DFT results

With r²SCAN+U, we obtain for NiGeO4 in I4_1md, No. 109 a mean atomic volume of 9 Å^3/atom.

With r²SCAN, we obtain for the (001) facet of K3Ca2SbO6 in C2/m, No. 12 a surface energy γ of 0.8 J/m^2.